Computed values

Fr2TaF7 (francium tantalum fluoride) in #15 by r²SCAN → energy above the ground-state hull 0.0 meV/atom, calculated density 6.37 g/cm^3, spin-orbit-corrected formation energy per atom -3.409 eV atom⁻¹
Zr3Te2 (zirconium telluride) in #139 by r²SCAN+rVV10 → incompressibility 53 GPa
Rb2KNpCl6 (rubidium potassium neptunium chloride) in #14 by r²SCAN+U → enthalpy of formation -2.3 eV atom⁻¹
amorphous Si–Te (26 at.% Si and 74 at.% Te) by r²SCAN+rVV10 (remark: a learned potential made the glass) → harmonic specific heat at 100 K 0.171 J/g·K, harmonic specific heat at 150 K 0.199 J/g·K, harmonic specific heat at 200 K 0.214 J/g·K, harmonic specific heat at 250 K 0.224 J/g·K, harmonic specific heat at 300 K 0.229 J/g·K, harmonic specific heat at 400 K 0.236 J/g·K